Simulation summary

| compound | space group | method | result |
|---|---|---|---|
| monoclinic Rb₂HoTmSe₄ | P2/m, no. 10 | r²SCAN+rVV10 | electron mass (along b) 0.45 m_e; electron mass (at 3° from a) 0.46 m_e; electron mass (at 3° from the normal to the ab plane) 0.67 m_e |
| rhombohedral KRh(SeO₄)₂ | R-3, no. 148 | r²SCAN | electron mass (in the ab plane) 3.2 m_e; electron mass (along c) 12 m_e |